r2SCAN+U run on LiCrP2O7 in P21 finished: volume of the conventional unit cell = 251.9 Å³, number of formula units Z = 2
DFT-r2SCAN run on YSc3Al2N6 in Cm finished: volume of the conventional unit cell (Z = 2) = 263.0 Å³, volume per atom = 10.96 Å³
DFT-PBEsol run on ZnPt4Zr2Mg in R-3m, No. 166 finished: volume of the conventional unit cell (hexagonal axes) = 398.9 Å³, number of formula units Z = 3, volume per atom = 16.62 Å³
DFT-r2SCAN run on SrB4N5H in P21/c, No. 14 finished: volume of the conventional unit cell (44 atoms) = 513.0 Å³, volume per atom = 11.66 Å³